Computed values

compound & symmetry & method & result \\
\hline
NiCu$_3$Ru$_5$ & Imm2 & DFT-PBEsol & unit-cell volume 224.1 Å³; number of formula units Z 2; volume per atom 12.45 Å³ \\
Ba$_3$InO$_4$F & I4/mcm & hybrid DFT (HSE06) & unit-cell volume 652.3 Å³; number of atoms in the cell 36 \\
RbSbF$_6$ & R$\bar{3}$ & DFT (r2SCAN) & unit-cell volume (hexagonal axes) 386.9 Å³; number of formula units Z 3 \\
K2MnP & P4/nmm & DFT (r2SCAN) & unit-cell volume (Z = 2) 307.3 Å³ \\
Sr$_2$CuRhO$_6$ & I4/m & DFT (r2SCAN) & unit-cell volume 239.4 Å³; number of atoms in the cell 20; volume per atom 11.97 Å³ \\
GaS & Pnnm & DFT (r2SCAN) & unit-cell volume 182.7 Å³; number of atoms in the cell 8; volume per atom 22.84 Å³ \\
ordered BeTe$_{0.75}$Se$_{0.25}$ & P$\bar{4}$3m & PET-OMAD-S (machine-learned potential) & unit-cell volume (8 atoms) 166.1 Å³ \\
Cu$_2$AsF & Cmcm & r2SCAN+rVV10 & unit-cell volume (16 atoms) 230.6 Å³ \\